Co3 Fe2 Ni2, (100)-cut slab, about 8 Å thick (on the ordered crystal's own axes), with Mn for the outermost Fe; DFT-HSE06; calculated band gap 0.00 eV
kyanite (Al2SiO5) (P-1), interstitial Si, in the growth that favours it most; r2SCAN with HSE06 band edges; formation energy with Fermi level at valence band top (charge +4) -9.14 eV; formation energy with Fermi level at valence band top (charge +3) -4.87 eV; formation energy with Fermi level at valence band top (charge +2) -1.41 eV; formation energy with Fermi level at valence band top (charge +1) 4.26 eV; formation energy with Fermi level at valence band top (charge 0) 8.79 eV; formation energy with Fermi level at valence band top (charge -1) 15.57 eV
Ge1 Se1 Te1 (I2₁2₁2₁, #24); r2SCAN+rVV10; calculated least direct gap 0.96 eV
Ca1 Se1 Sr1 Te1 (R3m, #160), Se monovacancy (V(Se)), in the growth that favours it most; r2SCAN+rVV10 with HSE06 band edges (remark: further charges may be stable); formation energy with Fermi level at valence band top (charge +2) -2.13 eV; formation energy with Fermi level at valence band top (charge +1) -1.30 eV; formation energy with Fermi level at valence band top (charge 0) 0.56 eV